[DFT-r2SCAN] calcium fluoroberyllate [#88]: heat of formation = -3.89 eV/atom
[DFT-r2SCAN] Lu₂ScRhC₄ [#12]: heat of formation = -0.55 eV/atom
[DFT-r2SCAN] Ti3Pt4Ge4 [P-43m]: heat of formation = -0.64 eV/atom
[r2SCAN+U] Ba₃Co₃O₈ [#4]: heat of formation = -2.01 eV/atom
[DFT-r2SCAN] Ni₄B₃ [#15]: heat of formation = -0.28 eV/atom; vs measured: Ni4B3 (orthorhombic, Pnma): formation enthalpy -179.1 kJ/mol (298 K)
[r2SCAN+rVV10] NaHS [R3m]: heat of formation = -0.82 eV/atom; vs measured: NaHS (R-3m): formation enthalpy -237.23 kJ/mol (298 K)
[DFT-r2SCAN] Li2S2 [P42/mnm]: heat of formation = -1.08 eV/atom
[DFT-r2SCAN] Cs2(AsF6)F [R-3]: heat of formation = -2.63 eV/atom